Simulation summary

We ran r2SCAN and r2SCAN+rVV10 on CdAs$_{2}$ in I4$_{1}$22 (remark: signs depend on the cell's orientation) and found that its electrooptic constant r$_{41}$ is -0.41 pm/V.
We ran DFT (r2SCAN) on Bi6ZnO8(SO4)2 in C2 (remark: signs depend on the cell's orientation) and found that its electrooptic constant r$_{41}$ is 0.10 pm/V and its electrooptic constant r$_{12}$ is 0.05 pm/V.
We ran DFT (r2SCAN) on LaPtSbO6 in P312 (remark: signs depend on the cell's orientation) and found that its electrooptic constant r$_{22}$ is -0.89 pm/V and its electrooptic constant r$_{41}$ is 0.37 pm/V.
When Ag$_{2}$Y$_{2}$Te$_{3}$S in Cm is calculated with r2SCAN and r2SCAN+rVV10 (remark: signs depend on the cell's orientation), the electrooptic constant r$_{33}$ is -5.76 pm/V, the electrooptic constant r$_{11}$ is 4.48 pm/V, the electrooptic constant r$_{42}$ is -2.31 pm/V, the electrooptic constant r$_{23}$ is -2.10 pm/V, the electrooptic constant r$_{31}$ is -1.31 pm/V and the electrooptic constant r$_{53}$ is -1.18 pm/V.